Calculated properties

Calculations on Eu₂ReC₃H in Immm with r²SCAN yield a unit cell volume of 194.3 Å³ and a number of formula units Z of 2.
With HSE, we obtain for CdHg₂Zn₃Se₆ in Pmm2 a unit cell volume (12 atoms) of 313.1 Å³.
With MACE-MPA-0 (machine-learned potential), we obtain for cubic Laves phase HfNi₂ a unit cell volume of 333.3 Å³ and a number of formula units Z of 8.
With MACE-MPA-0 (machine-learned potential), we obtain for Li₂ZnSi₃ in P3m1 a unit cell volume (Z = 1) of 94.36 Å³.
With SG4, we obtain for ordered CdGeAs₀.₅P₁.₅ in C2 a unit cell volume (16 atoms) of 363.0 Å³ and a volume per atom of 22.69 Å³.
With r²SCAN, we obtain for Ti₂Cd₅Al₂B₂ in P6̄m2 a unit cell volume (11 atoms) of 185.0 Å³.
Calculations on NbVB in I4/mmm with r²SCAN yield a unit cell volume of 144.5 Å³ and a number of formula units Z of 4.
With HSE, we obtain for TaWNb in Amm2 a unit cell volume (12 atoms) of 205.2 Å³.
Calculations on Na₂HgSnTe₄ in I4̄2m with r²SCAN+rVV10 yield a unit cell volume (16 atoms) of 490.9 Å³ and a volume per atom of 30.68 Å³.
Calculations on HfW₂N₃ in I4/mmm with r²SCAN yield a unit cell volume (12 atoms) of 130.5 Å³.
Calculations on SnV2O5 in P21/c with r²SCAN+U+rVV10 yield a unit cell volume (Z = 8) of 689.9 Å³ and a volume per atom of 10.78 Å³.
With MACE-MPA-0 (machine-learned potential), we obtain for Ti₂NbAlC₂ in P3m1 a unit cell volume of 156.3 Å³ and a number of formula units Z of 2.
Calculations on Mg₃HfZr₂Ir₃In₃ in Imm2 with HSE yield a unit cell volume of 425.7 Å³ and a number of atoms in the cell of 24.
Calculations on rhombohedral La₂MnNiO₆ with PET-OMat-S (machine-learned potential) yield a unit cell volume (hexagonal axes, 30 atoms) of 358.8 Å³.
Calculations on Pb₅SnS₆ in P3̄m1 with GGA-PBEsol yield a unit cell volume of 304.1 Å³, a number of formula units Z of 1 and a volume per atom of 25.34 Å³.
Calculations on Sc2Cu in I4/mcm with r²SCAN yield a unit cell volume of 241.2 Å³ and a number of formula units Z of 4.